First-principles data

r2SCAN meta-GGA run on Pt11Al5 (No. 10) finished: elastic tensor component C11 = 379 GPa, elastic tensor component C12 = 185 GPa, elastic tensor component C13 = 140 GPa, elastic tensor component C22 = 341 GPa, elastic tensor component C23 = 182 GPa, elastic tensor component C33 = 358 GPa